DFT results

r2SCAN+U gives NiIr2F9 [P321] a convex hull distance ΔE_hull of 56 meV/atom, a N(EF) of 0.28 per eV per atom, a bare electronic specific heat coefficient γ of 8.0 mJ/(mol K²), a crystallographic density Dx of 6.64 g/cm^3 and a ΔHf (incl. SOC) of -1.773 eV/atom.